LiNbO3-type LiUO3 / PBEsol, harmonic / vibrational entropy at 298 K (PBEsol): 112.5 J/(mol K) / PBEsol frequency of the softest cell-doubling mode (negative values denote imaginary modes): 63 cm⁻¹ / PBEsol maximum zone-center phonon frequency without the nonanalytic term: 729 cm⁻¹ / mean vibrational frequency calculated with the PBEsol functional: 304 cm⁻¹ / phonon zero-point energy (ZPE) with the PBEsol functional: 56.6 meV atom⁻¹ / PBEsol highest phonon frequency ω_max: 729 cm⁻¹
NaRhIrAs2 [I-4m2], element: Na / PET-MAD, harmonic, at constant volume, on a structure that the potential relaxed and DFT didn't / harmonic heat capacity at 298 K by a learned potential: 118.5 J/(mol K)
ordered Zn0.5Cd0.5Te [P-4m2] / PET-OMAD-S (machine-learned potential) / minimum optical phonon frequency ω_min at the Γ point (imaginary modes negative): 44.14 cm⁻¹ / mean coefficient of linear thermal expansion at room temperature: 6.713 ×10⁻⁶ K⁻¹ / macroscopic Grüneisen parameter at room temperature: 0.663 / isobaric heat capacity Cp at room temperature: 48.60 J/(mol K) / S(298.15 K): 88.32 J/(mol K)
Dy2Si2As [P63/mmc] / PET-OMat, quasi-harmonic to first order, at constant pressure (on a structure that the potential relaxed and DFT didn't) / heat capacity at constant pressure at 300 K by a learned potential: 118.5 J/(mol K)